First-principles data

Compound & Space group & Functional & Remark & Result \\
\hline
NH4KI2 & I41/amd & r2SCAN meta-GGA & - & unit cell volume (32 atoms) 742.4 Å³ \\
LaN2 & I4/mmm & MACE-MPA-0 (machine-learned potential) & - & unit cell volume (Z = 2) 89.39 Å³; volume per atom 14.90 Å³ \\
NbWSiP & Imm2 & r2SCAN meta-GGA & - & unit cell volume (Z = 2) 123.6 Å³ \\
Rb2Na2PBr & P4mm & DFT (PBE) & - & unit cell volume 203.7 Å³; number of formula units Z 1 \\
MgMnB2O5 & P-1 & r²SCAN+U & - & unit cell volume 179.1 Å³; number of atoms in the cell 18 \\
Mn2InP2 & Cmmm & DFT (PBEsol) & not the ground state & unit cell volume 164.1 Å³; number of atoms in the cell 10 \\
divanadium nitride & P-3m1 & DFT (PBEsol) & - & unit cell volume 30.82 Å³; number of formula units Z 1 \\
AgCaP & P-62m & r2SCAN meta-GGA & - & unit cell volume (9 atoms) 179.5 Å³; volume per atom 19.94 Å³ \\